With DFT-r2SCAN, we obtain for scandium silver silicide (ScAg2Si2) (I4/mmm, No. 139) a reflectance at a wavelength of 450 nm of 46 %, a reflectance at a wavelength of 550 nm of 52 %, a reflectance at a wavelength of 633 nm of 53 % and a reflectance at a wavelength of 650 nm of 54 %.
Calculations on YThOsGa (Amm2) with DFT-r2SCAN yield a reflectance at a wavelength of 450 nm of 53 %, a reflectance at a wavelength of 550 nm of 56 %, a reflectance at a wavelength of 633 nm of 55 % and a reflectance at a wavelength of 650 nm of 56 %.